Simulation summary

r2SCAN predicts that hexagonal CaCdPb [P-62m] has a states at Fermi level with spin-orbit coupling of 0.19 per eV per atom.

r2SCAN gives Ca4Zn3Al [R-3m] a unscreened plasma energy of free electrons of 5.73 eV, a least unscreened plasma energy over polarisations of 5.64 eV, a lowest plasmon of 11.64 eV, a plasmonic quality −ε1/ε2 at 633 nm of 0.13, a sunlight absorbed by an opaque piece of 33 % and a daylight through a 10 nm film of 32 %.

PBEsol predicts that rutile SnO2 [P42/mnm] ((100) biaxial strain, ε = -2.4%) has an energy relative to the unstrained cell of 11.57 meV/atom and a mean in-plane stress, positive in tension of -6.117 GPa.

r2SCAN predicts that monoclinic BiTi4S8 [C2] has a band centre from the valence band top (filled shells, S 3p) of -3.62 eV.

r2SCAN predicts that tetragonal CaSc2Zn3 [P4/mmm] has a mean Bader basin volume (Ca) of 15.0 Å³, a mean Bader basin volume (Sc) of 12.6 Å³ and a mean Bader basin volume (Zn) of 26.9 Å³.

r²SCAN+rVV10 predicts that trigonal Rb3SrCa2Cl9 [P-3m1] has a mean Bader basin volume (Rb) of 32.8 Å³, a mean Bader basin volume (Sr) of 17.5 Å³, a mean Bader basin volume (Ca) of 12.4 Å³ and a mean Bader basin volume (Cl) of 37.0 Å³.

r2SCAN gives monoclinic Ag2VO2(PO4) [C2/m] (remark: has imaginary modes; without LO-TO splitting) a highest zone-center phonon of 1063 cm-1.

r2SCAN gives orthorhombic TiRu4Si3 [Pmmm] a computed band gap of 0.00 eV.

r²SCAN+rVV10 predicts that monoclinic C5H6S4 [C2/c] has a mean Bader basin volume (C) of 10.1 Å³, a mean Bader basin volume (H) of 6.0 Å³ and a mean Bader basin volume (S) of 26.2 Å³.

r2SCAN predicts that hexagonal Mg15Co [P-6m2] has a volume of 21.5 Å³/atom.

r2SCAN predicts that wurtzite ZnS (+4.5% [0001]/[11-20] shear strain) has a mean lattice thermal conductivity at 300 K of 32.30 W/(m K), a lattice thermal conductivity across the c axis at 300 K of 32.22 W/(m K), a lattice thermal conductivity along the c axis at 300 K of 32.45 W/(m K) and a mean lattice thermal conductivity at 300 K with a single isotope of each element of 35.42 W/(m K). In experiments on ZnS (cubic, F-43m), the thermal conductivity is 27 W/(m K) (single crystal, undoped). In experiments on unstrained ZnS (wurtzite, P63mc), the thermal conductivity is 27 W/(m K) (in the basal plane).

r2SCAN predicts that orthorhombic YPdAu [Cmcm] has a density of 10.75 g/cm³, an energy above competing phases of 56 meV/atom, a cohesive energy of 4.74 eV/atom and a states at Fermi level of 0.50 per eV per atom.

r2SCAN gives tetragonal MgPt2Ga [I4/mmm] a wavelength (dip in reflectance) of 510 nm and a reflectance (dip in reflectance) of 44 %.

r2SCAN predicts that orthorhombic Sc2HfNi4Ge2Si2 [Immm] has a field gradient Vzz (Ge) of 8.53 ×10²¹ V/m², a field gradient's asymmetry (Ge) of 0.27, a quadrupole coupling size (Ge) of 40.4 MHz, a highest NQR line (Ge) of 6.70 MHz, a field gradient Vzz (Si) of -1.99 ×10²¹ V/m² and a field gradient's asymmetry (Si) of 0.48.

r2SCAN predicts that F on O's site in amorphous TeO2 (mean over sites, Fermi level at the valence band's top, against F2 molecules and O2 molecules) (remark: the same calculation in HSE06 failed its lab check; a learned potential made the glass) has a formation energy (charge +1) of -2.52 eV, a formation energy (charge 0) of -0.16 eV and a formation energy (charge -1) of 1.33 eV.

r2SCAN predicts that Ga2S3 [C2/c] has a density of 3.44 g/cm³, an energy above competing phases of 49 meV/atom and a cohesive energy of 3.65 eV/atom. In the lab, Ga2S3 (Cc) shows a cohesive energy of 3.92 eV per atom (heats of formation). In the lab, Ga2S3 (hexagonal) shows a density of 3.7 g/cm³.

r2SCAN gives monoclinic MgIn2Ga3 [C2/c] an electrons per atom (filled shells, In 5s) of 1.2, a band centre from the Fermi level (filled shells, In 5s) of -5.07 eV, an electrons per atom (filled shells, In 5p) of 2.0, a band centre from the Fermi level (filled shells, In 5p) of -3.72 eV, an electrons per atom (filled shells, Ga 4s) of 1.3 and a band centre from the Fermi level (filled shells, Ga 4s) of -5.51 eV.

r2SCAN gives trigonal CVMo [P3m1] (m/n superlattice, m = 1, n = 1) a density of 7.551 g/cm³, a mean distance to the nearest neighbour of 2.054 Å, a lattice constant a of 2.973 Å, a lattice constant c of 4.565 Å, a mean distance from V to its 3 nearest neighbours of 2.024 Å and a mean distance from Mo to its 3 nearest neighbours of 2.114 Å.

r²SCAN with HSE06 band edges predicts that hydrogen in an interstitial position (H_i) in cubic Sc2O3 [Ia-3] (in the growth limit that most favours this defect) has a formation energy with Fermi level at valence band top (charge +1) of -1.86 eV and a formation energy with Fermi level at valence band top (charge -1) of 5.40 eV.

r²SCAN+rVV10 with HSE06 band edges predicts that hexagonal ZnO(10-10) with a rhombohedral PdCoO2(01-12) overlayer (remark: this method failed a lab check: a barrier's change between two metals on one substrate) has an electron barrier of 0.53 eV and a hole barrier of 1.99 eV.

r2SCAN gives orthorhombic MnFeSi [Pnma] a magnetisation of 1.60 T and a spin polarisation at Fermi level of -42 %.

r2SCAN predicts that tetragonal SrAuSi3 [I4mm] has a density of 6.31 g/cm³, an energy above competing phases of 77 meV/atom, a cohesive energy of 4.22 eV/atom and a states at Fermi level of 0.24 per eV per atom.

PBEsol gives Mg2BeHg3Te6 [P3m1] a formation energy of -0.35 eV/atom.

r²SCAN+U gives Ba2VOF6 [Cc] a nearest neighbours (V–O) of 1.65 Å, a nearest neighbours (V–F) of 1.90 Å and a nearest neighbours (Ba–F) of 2.58 Å.

PBEsol gives a neutral Nb vacancy in Ba2TiNbO6 [Fm-3m] (40-atom cell, from the pure elements) a formation energy of 6.77 eV.

r2SCAN predicts that Ca2ZnSnO5 [Cmc21] has a density of 5.03 g/cm³.

r2SCAN predicts that tetragonal SrNiGa3 [I4mm] has a bulk modulus of 72 GPa.

r2SCAN predicts that orthorhombic Mg2Ag5In [Pbam] has an electrons per atom (filled shells, Ag 4d) of 9.9, a band centre from the Fermi level (filled shells, Ag 4d) of -5.26 eV, an electrons per atom (filled shells, In 5s) of 1.5, a band centre from the Fermi level (filled shells, In 5s) of -6.06 eV, an electrons per atom (filled shells, In 5p) of 3.1 and a band centre from the Fermi level (filled shells, In 5p) of -3.17 eV.

r²SCAN+rVV10 with HSE06 band edges gives orthorhombic AlInN2(010) [wurtzite (10-10)] with a hexagonal Tm(10-11) overlayer (remark: this method failed a lab check: a barrier's change between two metals on one substrate; 4f levels left out) an electron barrier of 0.11 eV and a hole barrier of 2.40 eV.

PBEsol+D3(BJ) gives cubic AsS [Fm-3m] a density of states within about 0.2 eV of the Fermi level of 0.620 states/eV per atom and a mean Fermi velocity of 11.82 10⁵ m/s.

r2SCAN predicts that the (100) surface of BaHgAsF [P4/nmm] (6.7 Å film) has a surface ionization energy of 3.51 eV.

r2SCAN gives KBa4B3N6 [Im-3m] a computed band gap of 2.48 eV.